{"compound": "orthorhombic Al₂F₂GeO₄", "space_group": "Pnma, orthorhombic", "system": "point defect N_O, Wyck. 4c, x/a = 0.25, y/b = 0.25, z/c = 0.96", "method": "r2SCAN with HSE06 band edges", "remark": "further charges may be stable", "unpaired electron number in the q = 0 state": 1, "unpaired electron number in the q = -1 state": 0.00}
{"compound": "Zr2Sn", "space_group": "I4/mcm", "system": "(101) surface, 8.7 Å film", "method": "optB88-vdW", "N(E) within ~0.2 eV of EF [states/eV per atom]": 0.902}
{"compound": "hexagonal OPS₃Tl₃", "space_group": "P6₃, hexagonal", "method": "r2SCAN+rVV10", "mh* (ab plane) [m0]": 2.0, "mh* (∥ c) [m0]": 1.1}
{"compound": "hexagonal Se₄Te₂W₃", "space_group": "P6̄m2, hexagonal", "method": "r2SCAN+SOC", "remark": "The undoped crystal's own electrons and holes change the coefficient by 10 μV/K or more up to 10¹⁸ per cm³ at 600 K and up to 10¹⁹ at 900 K, and the second set's often at heavier doping and lower temperature too. Those values, of which some even have their sign reversed, hang on the gap, and on giving electrons and holes the same relaxation time. r2SCAN usually makes a gap too narrow. HSE06 gives these bands a gap of 0.77 eV", "intrinsic a-axis conductivity per unit relaxation time (σa/τ) at T = 300 K [×10¹⁸ per Ω m s]": 0.00011, "intrinsic a-axis conductivity per unit relaxation time (σa/τ) at T = 600 K [×10¹⁸ per Ω m s]": 0.048, "intrinsic a-axis conductivity per unit relaxation time (σa/τ) at T = 900 K [×10¹⁸ per Ω m s]": 0.46}
{"compound": "cubic GeIrMo", "space_group": "F4̄3m, cubic", "method": "PET-MAD-S 1.6 (machine-learned potential)", "wavenumber of the lowest-lying optical phonon at the Brillouin zone centre (negative if imaginary) [cm⁻¹]": 192.8}
{"compound": "monoclinic Ag₂Ba₃S₄", "space_group": "C2/m, monoclinic", "method": "PBEsol, with HSE06's band energies", "hole momentum relaxation time [fs]": 5, "μp along the axis of maximum hole mobility, from full matrix elements [cm²/(V s)]": 16, "thermopower magnitude at a hole density of 10¹⁸ cm⁻³ from the same model [uV/K]": 520, "hole DOS effective mass from the HSE06 band structure [m0]": 2.12, "product of the electron mobility and the 3/2 power of the relative DOS effective mass [cm²/(V s)]": 14, "weighted hole mobility μ(m*_DOS/me)^(3/2) [cm²/(V s)]": 23}
{"compound": "amorphous Al52Si35Hf13 oxynitride with 50% N", "method": "r2SCAN+rVV10", "remark": "a learned potential made the glass; this method failed its lab check; its conductivities tend to be low", "600 K thermal conductivity by the Allen-Feldman (AF) method [W/(m K)]": 1.38}
{"compound": "η-carbide CNi₂W₄", "method": "r²SCAN", "bulk modulus K [GPa]": 329}
{"compound": "monoclinic Ag₂As₃", "space_group": "C2/m, monoclinic", "method": "r²SCAN", "Pugh ratio (K/G)": 4.02, "compressional wave velocity [km s⁻¹]": 3.57, "speed of sound (transverse waves) [km s⁻¹]": 1.54, "Debye velocity [km s⁻¹]": 1.74, "Debye temperature [K]": 182, "κL,min [W/(m K)]": 0.46}
{"compound": "cubic Ag₅Cd₈", "space_group": "I4̄3m, cubic", "method": "r²SCAN", "remark": "metallic, and in good metals electrons carry most of the heat", "Pugh ratio (K/G)": 1.92, "compressional wave velocity [km s⁻¹]": 3.77, "speed of sound (transverse waves) [km s⁻¹]": 2.09, "Debye velocity [km s⁻¹]": 2.33, "Debye temperature [K]": 258, "κL,min [W/(m K)]": 0.61}
{"compound": "Sr2NiPtO6", "space_group": "P-3m1", "method": "mBEEF", "me* [m0]": 1.42}
{"compound": "tetragonal Cu₄S₄Zr", "space_group": "I4̄2m, tetragonal", "method": "r2SCAN+D3(BJ)", "E_form [eV per atom]": -0.7}
{"compound": "triclinic Ag₆AuSb", "space_group": "P1̄, triclinic", "method": "r²SCAN", "N(EF) with SOC [per eV per atom]": 0.22}
{"compound": "orthorhombic C₂CrSc", "space_group": "Pmmn, orthorhombic", "method": "r²SCAN", "bulk modulus K [GPa]": 201}
{"compound": "orthorhombic AlY₅", "space_group": "Cmmm, orthorhombic", "method": "r²SCAN", "avg. Bader vol. (Y) [Å3]": 26.3, "avg. Bader vol. (Al) [Å3]": 41.8}
{"compound": "hexagonal AgPrSn", "space_group": "P6₃mc, hexagonal", "system": "neutral point defect V_Sn, tin chemical potential at its upper limit", "method": "r²SCAN", "formation energy before geometry optimization [eV]": 3.31}